Calculated properties

Calculations on CuZrTe2 (P21/m, monoclinic) with r2SCAN+rVV10 yield a nearest-neighbour bond length d(Cu–Te) of 2.59 Å and a nearest-neighbour bond length d(Zr–Te) of 2.88 Å.